DFT results

Calculations on CoFeF6 (P-1) with r2SCAN+U yield an E<sub>form</sub> of -2.38 eV/atom.
Calculations on ThI3F (#36) with r2SCAN+rVV10 yield an E<sub>form</sub> of -2.09 eV/atom.
With r2SCAN+rVV10, we obtain for tetragonal La-Au-Cd compound La<sub>2</sub>Au<sub>2</sub>Cd (P4/mbm) an E<sub>form</sub> of -0.78 eV/atom.
With DFT (r2SCAN), we obtain for cubic PdAsSe (P2<sub>1</sub>3) an E<sub>form</sub> of -0.38 eV/atom.